First-principles data

derived from G0W0 from HSE06 gives CsGa3Te8Cl12 (P1) (start: HSE06) a G₀W₀ quasiparticle gap opening relative to HSE06 of 0.92 eV.